Simulation summary

Task: estimate the HSE result for La_Zr-Nb_Zr in m-zirconium dioxide (remark: shallow levels aren't counted).
Answer: most negative stable charge state -2 e